First-principles data

With r²SCAN+rVV10, we obtain for Ge₇Sb₁₀Se₈₃ glass (remark: a learned potential made the glass; this method failed its lab check; its conductivities tend to be low) a harmonic (Allen-Feldman) thermal conductivity at 100 K of 0.127 W/m·K, a harmonic (Allen-Feldman) thermal conductivity at 150 K of 0.133 W/m·K, a harmonic (Allen-Feldman) thermal conductivity at 200 K of 0.135 W/m·K, a harmonic (Allen-Feldman) thermal conductivity at 250 K of 0.136 W/m·K, a harmonic (Allen-Feldman) thermal conductivity at 400 K of 0.137 W/m·K and a harmonic (Allen-Feldman) thermal conductivity at 500 K of 0.138 W/m·K.